Calculated properties

Within r2SCAN, Pt<sub>5</sub>Ge (C2/m) is found to have a ħω_p (intraband, unscreened) of 4.82 eV, a lowest of the three principal unscreened plasma energies of 3.71 eV, a Q<sub>LSP</sub> (−ε′/ε″) at 633 nm of 0.39, a solar absorptivity of the opaque material of 33 %, a luminous transmittance of a 10 nm thick film of 18 % and a spectral width of the indefinite-permittivity range of 0.00 eV.
SrCu2Sn2 (I4/mmm) was studied in r2SCAN, where its ħω_p (intraband, unscreened) equals 5.65 eV, its lowest of the three principal unscreened plasma energies equals 5.26 eV, its position of the lowest plasmon resonance equals 12.43 eV, its solar absorptivity of the opaque material equals 44 %, its luminous transmittance of a 10 nm thick film equals 31 % and its spectral width of the indefinite-permittivity range equals 0.00 eV.
Mn<sub>2</sub>NbGa (P4/mmm) was studied in r2SCAN, where its ħω_p (intraband, unscreened) equals 4.30 eV, its lowest of the three principal unscreened plasma energies equals 3.78 eV, its position of the lowest plasmon resonance equals 18.64 eV, its solar absorptivity of the opaque material equals 46 %, its luminous transmittance of a 10 nm thick film equals 24 % and its spectral width of the indefinite-permittivity range equals 0.00 eV.
Within r2SCAN, ZrVAs (I4/mmm) is found to have a ħω_p (intraband, unscreened) of 3.47 eV, a lowest of the three principal unscreened plasma energies of 3.07 eV, a position of the lowest plasmon resonance of 19.40 eV, a solar absorptivity of the opaque material of 44 %, a luminous transmittance of a 10 nm thick film of 19 % and a spectral width of the indefinite-permittivity range of 0.00 eV.
Mg<sub>5</sub>Zn (P4/mmm) was studied in r2SCAN, where its ħω_p (intraband, unscreened) equals 8.13 eV, its lowest of the three principal unscreened plasma energies equals 8.06 eV, its position of the lowest plasmon resonance equals 11.13 eV, its Q<sub>LSP</sub> (−ε′/ε″) at 633 nm equals 3.6, its solar absorptivity of the opaque material equals 10 % and its luminous transmittance of a 10 nm thick film equals 23 %.
Pd<sub>2</sub>Pt<sub>3</sub>Ga<sub>8</sub> (Cmmm) was studied in r2SCAN, where its ħω_p (intraband, unscreened) equals 5.20 eV, its lowest of the three principal unscreened plasma energies equals 4.99 eV, its position of the lowest plasmon resonance equals 14.51 eV, its Q<sub>LSP</sub> (−ε′/ε″) at 633 nm equals 0.54, its solar absorptivity of the opaque material equals 34 % and its luminous transmittance of a 10 nm thick film equals 29 %.
YScIrCu (F-43m) was studied in r2SCAN, where its ħω_p (intraband, unscreened) equals 5.03 eV, its position of the lowest plasmon resonance equals 12.70 eV, its Q<sub>LSP</sub> (−ε′/ε″) at 633 nm equals 0.04, its solar absorptivity of the opaque material equals 43 %, its luminous transmittance of a 10 nm thick film equals 37 % and its average interband dielectric loss factor ε″ over the 800–2500 nm band equals 28.
Ca<sub>5</sub>Al<sub>2</sub> (Ibam) was studied in r2SCAN, where its ħω_p (intraband, unscreened) equals 1.42 eV, its lowest of the three principal unscreened plasma energies equals 1.02 eV, its position of the lowest plasmon resonance equals 10.51 eV, its Q<sub>LSP</sub> (−ε′/ε″) at 633 nm equals 0.46, its solar absorptivity of the opaque material equals 41 % and its luminous transmittance of a 10 nm thick film equals 33 %.
Sr<sub>2</sub>NiPd<sub>4</sub>Ga<sub>3</sub> (P-4m2) was studied in r2SCAN, where its ħω_p (intraband, unscreened) equals 3.71 eV, its lowest of the three principal unscreened plasma energies equals 2.41 eV, its position of the lowest plasmon resonance equals 11.50 eV, its Q<sub>LSP</sub> (−ε′/ε″) at 633 nm equals 0.74, its solar absorptivity of the opaque material equals 35 % and its luminous transmittance of a 10 nm thick film equals 34 %.
La2AgZn2 (C2/m) was studied in r2SCAN, where its ħω_p (intraband, unscreened) equals 2.46 eV, its lowest of the three principal unscreened plasma energies equals 2.32 eV, its position of the lowest plasmon resonance equals 11.58 eV, its Q<sub>LSP</sub> (−ε′/ε″) at 633 nm equals 0.58, its solar absorptivity of the opaque material equals 36 % and its luminous transmittance of a 10 nm thick film equals 29 %.
Sr2Mg6Ga3 (P-62m) was studied in r2SCAN, where its ħω_p (intraband, unscreened) equals 3.68 eV, its lowest of the three principal unscreened plasma energies equals 2.76 eV, its position of the lowest plasmon resonance equals 11.01 eV, its Q<sub>LSP</sub> (−ε′/ε″) at 633 nm equals 0.42, its solar absorptivity of the opaque material equals 35 % and its luminous transmittance of a 10 nm thick film equals 33 %.
TiSbTe<sub>4</sub> (C2/m) was studied in r²SCAN+rVV10, where its ħω_p (intraband, unscreened) equals 3.13 eV, its lowest of the three principal unscreened plasma energies equals 2.44 eV, its position of the lowest plasmon resonance equals 17.12 eV, its solar absorptivity of the opaque material equals 52 %, its luminous transmittance of a 10 nm thick film equals 31 % and its spectral width of the indefinite-permittivity range equals 0.00 eV.